Calculated properties

crystal	symmetry	theory	result
cubic RuNb3	Fm-3m, no. 225	PET-MAD-S 1.6 (machine-learned potential)	conventional cell volume (Z = 4) 268.6 Å³; volume per atom 16.79 Å³
zinc-blende GaSb	-	rVV10	unit cell volume (Z = 4) 244.0 Å³
zinc-blende SiGe	F-43m	vdW-DF-cx	unit cell volume (8 atoms) 175.2 Å³
CsMo3O9	P6/mmm	r2SCAN+rVV10	unit-cell volume 179.1 Å³; number of formula units Z 1